Calculated properties

According to HSE, Sn2MgO3 [No. 62] has an ion-clamped dielectric constant of 6.11, a refractive index of 2.47, a birefringence magnitude of 0.418, a below-gap reflectance of 0.180 and a high-frequency polarizability α_∞ of 14.1 Å³ per formula unit.

According to r²SCAN, ScBN2 [No. 160] has a direction-averaged hole mass m_h (harmonic mean) of 0.651 m0.

According to r²SCAN, Li2Sr2HfSe5 [C2/m] has a computed E_g^dir of 1.36 eV.

At the r²SCAN level, HfTi3Sb2 [Pmc21] shows a number of electrons in occupied 5p states per Sb atom of 3.7 and an occupied Sb 5p band center relative to the Fermi level of -3.87 eV.

At the r²SCAN level, VLaGe3(0001) [No. 194] (top layer LaGe3, then V and, on the other side, top layer V, then LaGe3) shows a mean surface energy γ of 1.29 J m⁻² and a mean surface stress (f_xx + f_yy)/2 (tension positive) of -0.2 N/m.

According to r²SCAN, CoTa5(11-2) [No. 12] has a work function of 4.66 eV.

According to GGA-PBEsol, ZrKSbO5 [No. 15] (remark: doubtful) has a direction-averaged hole mass m_h (harmonic mean) of 0.732 m0.

According to r²SCAN, fergusonite LuNbO4 [C2/c] has a net spin moment of 0.00 μ_B/atom.

According to r²SCAN, the neutral V(Fe) defect in B2 CoFe [No. 221] (at the Fe-rich extreme) has a formation energy without structural relaxation of 2.53 eV and a change in net magnetic moment of -5 Bohr magnetons.

At the r2SCAN+rVV10 level, KAuNpSe3 [Cmcm] shows an electron effective mass m_e* along the a direction of 2.4 m0, an electron m* (∥ c) of 5.2 m0 and a m_e*[010] of 29 m0.

At the r2SCAN+rVV10 level, Bi2Sn3Se6 [R-3m] shows a hydrogenic donor ionization energy E_D of 0.1 meV, a hydrogenic donor radius of 406.2 Å and a static dielectric constant for point-charge screening of 205.8.

At the r2SCAN with HSE06 band edges level, Sr vacancy in SrSnTeO6 [P312] (in the growth that favours it most) shows an energy of formation for net charge +1 with the electron chemical potential at the VBM of 4.70 eV, an energy of formation for net charge -1 with the electron chemical potential at the VBM of 7.14 eV and an energy of formation for net charge -2 with the electron chemical potential at the VBM of 8.86 eV.

According to r²SCAN, RaMnPoO6 [P312] has an energy offset ΔE to the next same-spin valence band of 0.02 eV.

According to r²SCAN, BiZr4N2S [P-6m2] has a number of electrons in occupied 2p states per N atom of 4.0, an occupied N 2p band center relative to the Fermi level of -5.33 eV, a number of electrons in occupied 3p states per S atom of 4.6 and an occupied S 3p band center relative to the Fermi level of -5.44 eV.

According to r²SCAN, the (100) surface of Y4C3 [I-43d] (ending in half a plane of C over 2 Y) has a surface relaxation Δz of the outer C atoms (relative to the slab center, outward positive) of -1.66 Å.

According to HSE06+D3, InS [No. 194] (at 8 GPa) (remark: doubtful) has an electron effective mass of 0.44 m0. Measurements on InS (orthorhombic, Pnnm) at ambient pressure find an electron mass of 0.4 m_e.

According to r2SCAN+rVV10, C12H14Cl2N2O8 [No. 2] has a K_0 of 17 GPa.

According to r2SCAN+rVV10, a CaCN2 (11-20) (R-3m)/AlGaAs2 (112) (P-4m2) [zincblende (110)] stack has an interfacial work of separation of 1.04 J m⁻², a shortest nearest-neighbor distance across the interface of 1.95 Å and an interface dipole Δ of -2.02 eV.

At the GW (G0W0@r2SCAN) level, RhScZnO4 [No. 74] shows a computed E_g of 2.49 eV.

According to PBEsol, with HSE06's band energies, chalcopyrite CdGeP2 [I-42d] (carriers: electrons) has a share of electron resistivity from LA and TA phonon scattering (nearest 5%) of 5 % and an electron density-of-states effective mass (HSE06) of 0.11 m0.

According to r²SCAN, AgMgBaGe2 [No. 119] has a 11 component of the elastic stiffness tensor in Voigt notation of 105 GPa, a 12 component of the elastic stiffness tensor in Voigt notation of 27.4 GPa, a 13 component of the elastic stiffness tensor in Voigt notation of 35.5 GPa, a 33 component of the elastic stiffness tensor in Voigt notation of 93.6 GPa, a 44 component of the elastic stiffness tensor in Voigt notation of 50.3 GPa and a 66 component of the elastic stiffness tensor in Voigt notation of 32.6 GPa.

According to r2SCAN+rVV10, PaInBa2S6 [No. 14] has an E_hull of 0.0 meV per atom, an atomisation energy per atom of 5.13 eV per atom, a theoretical density of 5.11 g/cm^3 and a spin-orbit-corrected formation energy per atom of -1.897 eV per atom.

At the r2SCAN+rVV10 level, AgHg2O5N [No. 62] shows an in-plane electron mass of 0.46 m0, a m*_DOS (electrons) of 0.77 m0, a conduction-band effective DOS at 300 K of 1.7e+19 per cm³, an energy of the next conduction band above the lowest one of 0.71 eV, a valence-band hole effective mass of 3.2 m0 and an in-plane effective mass of holes of 2.5 m0.

At the r²SCAN level, Cu3NiSc2 [No. 166] shows a V_zz(Sc) of 0.70 ×10²¹ V/m², a η_Q(Sc) of 0.00, a magnitude of the Sc quadrupole coupling constant of 3.71 MHz, a highest zero-field quadrupole resonance frequency of the Sc nuclei of 0.796 MHz, a V_zz(Ni) of -1.66 ×10²¹ V/m² and a η_Q(Ni) of 0.00.